DFT results

According to r2SCAN+D4, KBiO2 in P4mm has a unit cell volume (4 atoms) of 69.68 Å³.

At the DFT-HSE06 level, RuCo2NiAl2 in P3m1 shows a unit cell volume (6 atoms) of 73.94 Å³.

At the PET-OMat-S (machine-learned potential) level, tetragonal SrMg2PtGe in I4mm shows a unit cell volume (10 atoms) of 230.0 Å³.

According to DFT-r2SCAN, cubic K4FeTe3 in P2_13 has a unit cell volume (32 atoms) of 1242 Å³ and a volume per atom of 38.81 Å³.